Simulation summary

DFT (PBEsol) gives Cs2GeCl2Br2 [I4/mmm] an elastic-constant Debye temperature T_D of 148.4 K.
DFT (PBEsol) predicts that MgNi2In [P63/mmc] has an elastic-constant Debye temperature T_D of 349.7 K.
DFT (PBEsol) gives ordered Mg0.2Zn0.8Se [R3m] an elastic-constant Debye temperature T_D of 261.2 K.
DFT (PBEsol) predicts that HfSiC2 [P63mc] has an elastic-constant Debye temperature T_D of 390.3 K.
DFT (PBEsol) gives ZnScSe2 [P4/mmm] an elastic-constant Debye temperature T_D of 292.9 K.
DFT (PBEsol) gives MoV3Si2 [Cmmm] an elastic-constant Debye temperature T_D of 480.9 K.
PET-OMat-S (machine-learned potential) gives In2Pu [Cmmm] (remark: not the ground state) an elastic-constant Debye temperature T_D of 173.9 K.
DFT (PBEsol) predicts that CoAl3 [Cmcm] has an elastic-constant Debye temperature T_D of 527.4 K.